Simulation summary

AMSET in r2SCAN with spin-orbit coupling gives platinous iodide in P2_1/c (temperature: 300, carriers: electrons, doping: 19) an n-type Seebeck coefficient S (10¹⁹ cm⁻³, 300 K, AMSET) of -310 uV/K.